GaSc5N6 in No. 123 | DFT (r2SCAN) | formation energy: -1.85 eV/atom
CoYC2(011) in No. 38, outermost layer Y, subsurface C | DFT (r2SCAN) | E_vac − EF: 2.16 eV
Zn5Pd3(001) in No. 65, outermost layer PdZn3, subsurface Pd2Zn2 | DFT (r2SCAN) | E_vac − EF: 4.59 eV
InLaSrO4 in No. 29, In vacancy defect | r2SCAN with HSE06 band edges (remark: further charges may be stable) | number of singly occupied orbitals in the +1 charge state: 0.00 | number of singly occupied orbitals in the -2 charge state: 1 | number of singly occupied orbitals in the -3 charge state: 0.00